Computed values

Formula; Space group; Method; Conventional cell volume [Å³]; Number of atoms in the cell; Volume per atom [Å³]
LiMg7; P-6m2; DFT-PBEsol; 175.9; 8; 21.99